DFT results

Q: What does r2SCAN meta-GGA give for Y$_4$IrSn$_3$ (Pmm2)?
A: The Y 4d orbital occupancy per atom is 2.0, the centroid of the occupied Y 4d PDOS (E$_F$ = 0) is -1.88 eV, the Ir 5d orbital occupancy per atom is 8.1, the centroid of the occupied Ir 5d PDOS (E$_F$ = 0) is -2.20 eV, the Sn 5s orbital occupancy per atom is 1.3 and the centroid of the occupied Sn 5s PDOS (E$_F$ = 0) is -7.71 eV.

Task: estimate the HSE06 hybrid DFT result for GaCrSbO$_6$ (P4$_2$nm).
Answer: high-frequency relative permittivity 5.19, refractive index (RI) 2.28, birefringence δ 0.066, electronic zero-frequency reflectivity R(0) 0.152 and electronic polarizability α$_e$ 12.9 Å³ per formula unit

Task: estimate the r2SCAN meta-GGA result for AgAlSeS (Cc).
Answer: ΔE(VB1–VB2) 0.26 eV

Q: What does r2SCAN meta-GGA give for SrCuScSe$_2$S (Cmcm) (evaluated at temperature T = 300 K)?
A: The ω at 50% κ$_{ph}$ accumulation is 56 1/cm and the ω at 90% κ$_{ph}$ accumulation is 156 1/cm.

Task: estimate the r2SCAN meta-GGA result for AgCu$_2$AsS$_4$ (Pmn2$_1$).
Answer: bulk modulus 73 GPa

Q: What does r2SCAN meta-GGA give for a dilute Si impurity in V$_3$CP (Cmcm) (remark: it replaces P)?
A: The solution enthalpy at the solid solubility limit is 0.15 eV and the volume change ΔV is 1.5 Å³ per solute atom.

Task: estimate the r2SCAN+rVV10 result for Cd$_3$GeI$_8$ (R-3m).
Answer: calculated density 5.486 g/cc, mean nearest-neighbour (NN) spacing 2.995 Å, lattice parameter along the a axis 8.481 Å, length of lattice vector c 20.77 Å, average distance from Ge to its 6 nearest neighbors 3.004 Å and average distance from Cd to its 6 nearest neighbors 2.995 Å

Task: estimate the BLYP result for Hf$_2$VSi$_2$ (P4/mbm).
Answer: density of states within about 0.2 eV of the Fermi energy 0.556 states/eV per atom

Task: estimate the WC result for NaGeSb (P3m1).
Answer: bulk modulus 30 GPa

Task: estimate the r2SCAN meta-GGA result for Ca3Ru (R-3m).
Answer: ΔE$_f$ 0.13 eV atom⁻¹

Q: What does r2SCAN meta-GGA give for Hf$_4$NbC$_5$ (I4/m)?
A: The ρλ along the worst axis is 17.2 ×10⁻¹⁶ Ω m².

Q: What does PET-OMat-S (machine-learned potential) give for SiTe$_2$ (Pa-3)?
A: The ΔE$_f$ is 0.16 eV atom⁻¹.

Task: estimate the r2SCAN+rVV10 with HSE06 band edges result for a lithium self-interstitial in LiBaAs (P-6m2) (remark: further charges may be stable).
Answer: zero-phonon transition energy for hole capture by the q = 0 defect 0.91 eV, reorganisation energy λ for hole capture by a centre of charge 0 0.24 eV, ⟨ħω⟩ (h⁺ capture, initial q = 0) 33 meV, Huang–Rhys factor (lower bound) for hole capture in the 0 charge state 7.2, ΔE$_b$ (classical, nonradiative hole capture, q = 0) 0.47 eV and emission peak energy for radiative hole capture in charge state 0 0.67 eV

Q: What does r2SCAN meta-GGA give for a-In$_{25.7}$Zn$_{14.1}$Al$_3$O$_{57.2}$ (remark: a learned potential made the glass)?
A: The low-frequency dielectric constant is 13.971.

Q: What does PET-OMAD-S (machine-learned potential) give for Zn$_5$SSe$_2$Te$_2$ (100) (I-4m2) (6.1 Å thin film)?
A: The surface formation energy is 0.38 J/m².

Q: What does r2SCAN + SOC give for p-type conduction in SmIrSi$_3$ (I4mm) (remark: The undoped crystal's own electrons and holes change the coefficient by 10 μV/K or more up to 10²¹ per cm³ at 300 K, up to 10²¹ at 600 K and up to 10²¹ at 900 K, and the second set's often at heavier doping and lower temperature too. Those values hang on the overlap, and on giving electrons and holes the same relaxation time. In the DFT code and without spin-orbit coupling, HSE06 gives these bands no gap)?
A: The maximum S²σ/τ at room temperature is 0.54 ×10¹⁰ W/(m K² s), the maximum S²σ/τ at 600 K is 1.1 ×10¹⁰ W/(m K² s) and the maximum S²σ/τ at 900 K is 1.6 ×10¹⁰ W/(m K² s).

Task: estimate the r2SCAN + SOC result for Na$_2$Y$_2$O(BO$_3$)$_2$ (P2$_1$/c).
Answer: hole-band spin splitting 0.00 meV, valence-band spin-splitting coefficient α 0.00 eV Å, spin splitting of the conduction band 0.00 meV and spin-splitting parameter α of the conduction band 0.00 eV Å

Q: What does r2SCAN meta-GGA give for crystalline YZrN2 on amorphous Al2O3 with 4.5 O/nm² between them (remark: a learned potential made the glass)?
A: The work function of the separated electrode is 4.606 eV.

Task: estimate the r2SCAN meta-GGA result for SrLuCuS3 (Cmcm).
Answer: shortest Cu–S bond length 2.31 Å, shortest Lu–S bond length 2.68 Å and shortest Sr–S bond length 2.98 Å

Task: estimate the r2SCAN meta-GGA result for Au$_3$Ag$_2$ (C2/m) ((001) in-plane biaxial strain of -1.2%) (remark: without LO-TO splitting).
Answer: highest Γ-point phonon frequency 155 1/cm

Task: estimate the evGW0@r2SCAN result for MgHg$_3$Se$_4$ (Fmm2).
Answer: calculated electronic band gap 0.57 eV

Task: estimate the r2SCAN meta-GGA result for CaGa$_4$O$_7$ (Pmn2$_1$).
Answer: maximum e$_{33}$ over all directions 1.11 C/m2, largest longitudinal open-circuit electric field per unit uniaxial stress 320 mV m/N, maximum TSM electromechanical coupling k² 61.0 % and largest effective e$_{31}$ of a substrate-clamped film 1.66 C/m2

Task: estimate the r2SCAN+U shifted to the HSE06 gap result for Na$_7$U$_5$Si$_4$O$_{24}$ (P-1).
Answer: n$_∞$ 1.79, high-frequency relative permittivity 3.21, RI at 589 nm 1.83, long-wavelength refractive-index anisotropy 0.132, refractive-index anisotropy at 589 nm 0.138 and photon energy at which the direct absorption coefficient reaches 1 μm⁻¹ 4.02 eV

Q: What does r2SCAN meta-GGA give for Na3VOS3 (Cmc21) (remark: signs depend on the cell's orientation)?
A: The SHG coefficient d$_{31}$ is 6.48 pm/V, the SHG coefficient d$_{32}$ is 4.27 pm/V and the SHG coefficient d$_{33}$ is -2.21 pm/V.

Q: What does AM05 give for SrPtGa$_2$Si (I4mm) (at 10 gigapascals)?
A: The density of states within about 0.2 eV of the Fermi energy is 0.374 states/eV per atom.

Q: What does GW (G0W0 from r2SCAN) give for Ge$_2$Se$_3$S (Cm)?
A: The calculated E$_g$ (direct) is 2.78 eV, the quasiparticle weight at the valence band maximum is 0.76, the Z$_{CBM}$ is 0.79, the calculated band gap with SOC is 2.62 eV and the calculated minimum vertical band gap in the presence of SOC is 2.78 eV.

Task: estimate the HSE06 + SOC result for holes in LaAgMo2O8 (I-4) (remark: The holes are so heavy that they may hop rather than move in bands, which the calculation assumes).
Answer: Seebeck coefficient at 900 K and a carrier concentration of 1e+18 cm⁻³ 856 uV/K, Seebeck coefficient at 900 K and a carrier concentration of 1e+19 cm⁻³ 657 uV/K, Seebeck coefficient at 900 K and a carrier concentration of 1e+20 cm⁻³ 459 uV/K and Seebeck coefficient at 900 K and a carrier concentration of 1e+21 cm⁻³ 263 uV/K

Task: estimate the r2SCAN meta-GGA result for Ta$_3$CoRu$_2$ (Cmmm).
Answer: mean Ta Bader volume 13.9 Å^3, mean Co Bader volume 13.5 Å^3 and mean Ru Bader volume 18.2 Å^3

Q: What does r2SCAN+rVV10 give for SrPdNpSe$_3$ (P2$_1$/m)?
A: The density of states at the Fermi level is 0.16 per eV per atom.

Q: What does r2SCAN meta-GGA give for La$_3$Pd$_2$Zn$_2$Ge$_4$ (Immm)?
A: The ρλ along the worst axis is 71.0 ×10⁻¹⁶ Ω m².

Q: What does r2SCAN + SOC give for electrons in Sr3Al2As4 (C2/c)?
A: The Seebeck coefficient at 900 K and a carrier concentration of 1e+18 cm⁻³ is -698 uV/K, the Seebeck coefficient at 900 K and a carrier concentration of 1e+19 cm⁻³ is -501 uV/K, the Seebeck coefficient at 900 K and a carrier concentration of 1e+20 cm⁻³ is -308 uV/K and the Seebeck coefficient at 900 K and a carrier concentration of 1e+21 cm⁻³ is -136 uV/K.

Q: What does r2SCAN meta-GGA give for NbMnFe4 (F-43m)?
A: The ΔE$_f$ is -0.09 eV atom⁻¹.